Calculated properties

Q: What does GGA-PBEsol give for ErPtSb (space group F-43m)?
A: The volume is 23.1 A^3/atom.

Q: What does r2SCAN+rVV10 with HSE06 band edges give for the Pt (001)/GeO<sub>2</sub> (0001) (quartz structure) interface?
A: The electron barrier height is 1.13 eV.

Q: What does r²SCAN give for Ca3Ag4Si4 (space group Immm)?
A: The density of states at the Fermi energy is 0.42 per eV per atom.

Task: estimate the r2SCAN+rVV10 with HSE06 band edges result for a magnesium-on-indium substitution (Mg<sub>In</sub>) in wurtzite InSb.
Answer: (0/-1) defect level above the top of the valence band 0.03 eV and (0/-1) defect level below the bottom of the conduction band 0.34 eV
Measurements on InSb (F-43m) find a defect level above the valence band of 0.0099 eV (for Mg, acceptor).